First-principles data

AgZn2AlSe4 [I-42m] / a fit to the RPA's screening (on r²SCAN's bands) / range-separation parameter of the model dielectric function 1.21 Å⁻¹